Crystal	Symmetry	Method	Result
CaLaCoNiAl₄	P2₁/m	r2SCAN	cell volume (16 atoms) 302.2 Å³; volume per atom 18.89 Å³
Li2ScZrN3	R3m	r2SCAN	cell volume (hexagonal axes, 21 atoms) 220.9 Å³; volume per atom 10.52 Å³